ordered Cd0.25Hg0.5Zn0.25Te0.25S0.75 (Amm2)
functional: HSE06 hybrid DFT
cell volume V: 424.4 Å³
number of atoms in the cell: 16